Simulation summary

Q: What does r²SCAN shifted to the HSE06 gap give for CdRuEuH6 in F-43m?
A: The refractive index n (λ → ∞) is 2.62, the electronic dielectric constant is 6.86, the 589 nm refractive index is 3.13, the direct absorption edge (α = 1 μm⁻¹) is 1.77 eV, the theoretical absorption onset energy minus bandgap is 0.02 eV and the direct absorption edge (α = 10 μm⁻¹) is 1.98 eV.

Task: estimate the r²SCAN+rVV10 shifted to the HSE06 gap result for Cd3Cu2Br8 in C2/m.
Answer: refractive index n (λ → ∞) 2.02, electronic dielectric constant 4.07, 589 nm refractive index 2.08, optical anisotropy Δn in the long-wavelength limit 0.057, optical anisotropy Δn (589 nm) 0.065 and constringence 21

Q: What does r²SCAN shifted to the HSE06 gap give for La2O2Se in I4/mmm?
A: The refractive index n (λ → ∞) is 2.30, the electronic dielectric constant is 5.30, the 589 nm refractive index is 2.40, the optical anisotropy Δn in the long-wavelength limit is 0.101, the optical anisotropy Δn (589 nm) is 0.130 and the constringence is 17.

Q: What does r²SCAN shifted to the HSE06 gap give for FeCu2SiSe4 in I-42m?
A: The refractive index n (λ → ∞) is 2.74, the electronic dielectric constant is 7.50, the 589 nm refractive index is 3.11, the optical anisotropy Δn in the long-wavelength limit is 0.068, the optical anisotropy Δn (589 nm) is 0.095 and the direct absorption edge (α = 1 μm⁻¹) is 2.36 eV.

Q: What does r²SCAN+rVV10 shifted to the HSE06 gap give for C13H20O3 in P-1?
A: The refractive index n (λ → ∞) is 1.62, the electronic dielectric constant is 2.64, the 589 nm refractive index is 1.64, the optical anisotropy Δn in the long-wavelength limit is 0.098, the optical anisotropy Δn (589 nm) is 0.105 and the constringence is 60.

Q: What does r²SCAN+rVV10 shifted to the HSE06 gap give for InTl2SbCl6 in R3?
A: The refractive index n (λ → ∞) is 2.20, the electronic dielectric constant is 4.83, the 589 nm refractive index is 2.36, the optical anisotropy Δn in the long-wavelength limit is 0.006, the optical anisotropy Δn (589 nm) is 0.010 and the constringence is 7.8.

Q: What does r²SCAN+rVV10 shifted to the HSE06 gap give for Eu2TeI2 in P-3m1?
A: The refractive index n (λ → ∞) is 2.21, the electronic dielectric constant is 4.86, the 589 nm refractive index is 2.73, the optical anisotropy Δn in the long-wavelength limit is 0.110, the optical anisotropy Δn (589 nm) is 0.429 and the direct absorption edge (α = 1 μm⁻¹) is 2.15 eV.

Q: What does r²SCAN+rVV10 shifted to the HSE06 gap give for C15H15BrO3 in P21?
A: The refractive index n (λ → ∞) is 1.71, the electronic dielectric constant is 2.94, the 589 nm refractive index is 1.75, the optical anisotropy Δn in the long-wavelength limit is 0.215, the optical anisotropy Δn (589 nm) is 0.250 and the constringence is 26.